Simulation summary

Q: What does PBEsol on HSE06 bands + SOC give for Ga3SiCN3 [Pm]?
A: The isotropically averaged electron mobility μ_e at 300 K is 1036 cm² V⁻¹ s⁻¹ and the p-type carrier mobility at 300 K (orientational average) is 115.9 cm² V⁻¹ s⁻¹.

Task: estimate the r2SCAN result for Cs3As2F9 [P-3m1].
Answer: density of states effective mass for electrons 2.0 m_0, N_c at 300 K 6.8e+19 cm^-3, splitting between the lowest and second-lowest conduction bands 0.00 eV, effective mass (holes) 1.1 m_0, density of states effective mass of holes 1.3 m_0 and N_v at 300 K 3.6e+19 cm^-3

Task: estimate the r2SCAN+D3(BJ) result for elpasolite BiAgCs2Br6 (under 3 GPa).
Answer: electron effective mass 0.29 m_0

Q: What does r2SCAN+rVV10 with HSE06 band edges give for a rubidium self-interstitial (Rb_{i}) in YRbS2 [R-3m] (at the allowed chemical potentials that minimize its formation energy)?
A: The ΔE_f(q = +1) with the Fermi energy at the VBM is -0.07 eV and the ΔE_f(q = 0) with the Fermi energy at the VBM is 3.12 eV.

Task: estimate the r2SCAN+rVV10 result for I4/mmm Rb2HgO2(001) on P-42m AgIn5Se8(001).
Answer: W_sep 0.371 J/m², shortest interatomic distance across the interface 2.18 Å and interface dipole Δ -1.62 eV

Q: What does r2SCAN give for ZrNi2Sb [P63/mmc]?
A: The N_3d(E_F) of Ni in states/(eV·Ni atom) is 0.78, the N_4d(E_F) of Zr in states/(eV·Zr atom) is 0.76, the N_5s(E_F) of Sb in states/(eV·Sb atom) is 0.019 and the N_5p(E_F) of Sb in states/(eV·Sb atom) is 0.36.

Task: estimate the r2SCAN result for KH4Cl5 [I41/a].
Answer: density of states effective mass for electrons 0.51 m_0, N_c at 300 K 9e+18 cm^-3, splitting between the lowest and second-lowest conduction bands 1.12 eV, effective mass (holes) 6.2 m_0, density of states effective mass of holes 11 m_0 and N_v at 300 K 8.8e+20 cm^-3

Task: estimate the r2SCAN+rVV10 result for C14H20N4S [P21].
Answer: a-axis hole mass m_h,a 6.2 m_0 and m*_h,b 9.9 m_0

Task: estimate the r2SCAN result for MoBi2O6 [Pbca].
Answer: convex hull distance ΔE_hull 57 meV per atom, cohesion energy 4.71 eV per atom, ρ_calc 8.47 g/cm3 and ΔH_f (incl. SOC) -1.581 eV per atom
As measured, MoBi2O6 (γ, koechlinite, Pca21) has a density of 8.26 g/cm³ (pycnometry).

Q: What does HSE06 + SOC give for GaTe [R3m]?
A: The intrinsic carrier concentration at 600 K is 5.3e+15 cm^-3 and the intrinsic carrier concentration at 900 K is 1.7e+17 cm^-3.

Q: What does r2SCAN with HSE06 band edges give for an oxygen-site vacancy (VO) in TmRbP4O12 [P21/c] (Wyckoff 4e, x = 0.16, y = 0.71, z = 0.1)?
A: The zero-phonon line energy E_ZPL for capture of an electron by the defect with charge +1 is 5.51 eV, the reorganisation energy λ for electron capture by a centre of charge +1 is 1.87 eV, the mean phonon energy E_ph for capture of an electron by the +1 charge state is 87 meV, the lower bound on the HR factor for electron capture at charge +1 is 21.4, the classical barrier height E_b for radiationless electron capture at defect charge +1 is 1.77 eV and the vertical emission energy for radiative electron capture by the +1 state is 3.64 eV.

Q: What does HSE06 give for nitrogen on the oxygen site (NO) in MoCu2O4 [Fddd]?
A: The (1-/0) level relative to the valence band maximum is 0.85 eV and the (1-/0) level's depth below the conduction band minimum is 1.69 eV.